Computed values

Within DFT-r2SCAN, cubic NbV4W in F-43m, no. 216 (remark: metallic, and in good metals electrons carry most of the heat) is found to have a K/μ of 2.63, a P-wave velocity V_P of 6.09 km s⁻¹, a v_t of 3.06 km s⁻¹, a Debye-averaged speed of sound of 3.43 km s⁻¹, a Θ_D of 419 K and a minimum lattice contribution to the thermal conductivity of 1.1 W/(m K).